First-principles data

1. cadmium sulfide (#136): HSE06 cell volume V (8 atoms) 214.8 Å³, volume per atom 26.85 Å³
2. CdSbS3 (C2/m): optB88-vdW cell volume V (Z = 4) 500.1 Å³
3. Hg7Al2Br8 (P-1): r²SCAN+D4 cell volume V 546.9 Å³, number of atoms in the cell 17
4. Zr4Al2SbP (#6): PET-MAD-S 1.6 (machine-learned potential) cell volume V (8 atoms) 156.8 Å³
5. MnNi4Ge (C2/m): r²SCAN cell volume V 136.3 Å³, number of atoms in the cell 12
6. Ti2TaP6SeO24 (#146): r²SCANh cell volume V (hexagonal axes, 204 atoms) 2666 Å³
7. LaZn (#221): PET-OMat-S (machine-learned potential) cell volume V (Z = 1) 53.13 Å³
8. MgCoSi2O6 (#15): r²SCAN+U cell volume V (Z = 4) 437.2 Å³, volume per atom 10.93 Å³
9. B1 lithium hydride: r²SCAN, at 300 K with vibrations cell volume V 69.68 Å³, number of formula units Z 4, volume per atom 8.710 Å³
10. PdTa2O6 (#136): vdW-DF3-opt1 cell volume V (18 atoms) 215.4 Å³, volume per atom 11.97 Å³
11. Ga3Bi5 (#12): r²SCAN+rVV10 cell volume V 4714 Å³, number of atoms in the cell 160
12. Sc2PdSi (Amm2): r²SCAN cell volume V 149.0 Å³, number of formula units Z 2
13. Ir3AgCu4 (#8): SevenNet-0 (machine-learned potential) cell volume V 221.6 Å³, number of formula units Z 2
14. Zr3PtAl3 (#63): r²SCAN cell volume V 527.0 Å³, number of atoms in the cell 28
15. Ca2Co2Ir3B4 (Fmmm): r²SCAN cell volume V 562.8 Å³, number of formula units Z 4
16. Ni2PtCuN (#123): r²SCAN cell volume V (5 atoms) 54.65 Å³
17. Lu4Zn15 (C2/m): r²SCAN cell volume V (38 atoms) 643.3 Å³
18. PbTa2O6 (Pmma): PBEsol cell volume V 258.1 Å³, number of formula units Z 2
19. AlGa2N2P (#44): r²SCAN cell volume V (Z = 2) 164.6 Å³, volume per atom 13.72 Å³
20. Ba2CuWO6 (#139): r²SCAN+U cell volume V 269.8 Å³, number of formula units Z 2
21. SrLiBi (#109): PET-OMat-S (machine-learned potential) cell volume V (12 atoms) 371.9 Å³
22. Rb3NbO8 (#121): PBEsol cell volume V 388.0 Å³, number of formula units Z 2, volume per atom 16.17 Å³
23. sigma-Ni2P2O7 (P21/c): PBE+U cell volume V (Z = 2) 235.8 Å³
24. Ba2Ti6O13 (#12): r²SCAN+U cell volume V 539.7 Å³, number of atoms in the cell 42